NbFe2Pt3 [P4/mmm] | DFT (r2SCAN) | volume-specific absorption cross-section σ_abs/V of a small sphere in H₂O (400–700 nm): 12 μm²/μm³ | volume-specific absorption cross-section σ_abs/V of a small sphere in H₂O (700–1350 nm): 3.3 μm²/μm³
LuNbS4 [P2/c] | sX-LDA | calculated Eg^dir: 1.252 eV
Rb2Ca2SbBi [P4mm], -1.5% uniaxial strain along [100] | r2SCAN+D4 | lowest zone-center optical phonon frequency (negative if imaginary): 46.86 1/cm | mean high-frequency relative permittivity: 5.719 | static refractive index n(0) averaged over directions: 2.391
Dy2O3(110) covered by PrMg(110) | r2SCAN+rVV10 with HSE06 band edges (remark: this method failed a lab check: a barrier's change between two metals on one substrate; 4f levels left out) | n-type Schottky barrier height: 0.886 eV | p-type Schottky barrier height: 4.61 eV
Mg2InSbN4 [Pmn2_1] | DFT (r2SCAN) | average electron effective mass: 0.18 m_e
YZr4Ir5 [P4/mmm] | DFT (r2SCAN) | hyperbolic bandwidth: 0.00 eV | average interband contribution to Im(ε) in the 800–2500 nm range: 42
B0.45N0.45C0.1 glass (density 1.925 g/cm³) | r2SCAN+rVV10 (remark: a learned potential made the glass; this method failed its lab check; its conductivities tend to be low) | thermal conductivity (Allen-Feldman, 600 K): 2.01 W/mK
CoAl4 [Cmmm] | DFT (r2SCAN) | R at λ = 450 nm: 55 % | R at λ = 550 nm: 59 % | R at λ = 633 nm: 62 % | R at λ = 650 nm: 62 %
CaAu4Zn2Ga [R-3m] | DFT (r2SCAN) | bulk elastic modulus: 80 GPa
LaPd8Pt4 [I4/mmm] | DFT (r2SCAN) | resistivity × MFP, worst axis: 15.5 ×10⁻¹⁶ Ω m²
RaCeO3 [Imma] | DFT (r2SCAN) | electron DOS mass mde: 41 m_e | NC (300 K): 6.6e+21 cm⁻³ | energy offset of the second conduction band from the first: 0.00 eV | mh*: 1.5 m_e | mdh*: 1.9 m_e | Nv at 300 K: 6.5e+19 cm⁻³
PbSnZn2Te4 [P3m1] | PET-MAD-S 1.6 (machine-learned potential) (remark: without LO-TO splitting) | highest optical phonon frequency at Γ: 190 1/cm